formula; measured; method; ρ_calc [g/cc]; signed distance to the hull of all other phases (positive above) [meV/atom]; crystal binding energy relative to isolated atoms [eV/atom]
alpha-HgS; "density 8.19 g/cm³ (cinnabar); HgS (phase not stated): cohesive energy 391 kJ/mol (heats of formation)"; r²SCAN+rVV10; 8.11; -158; 2.15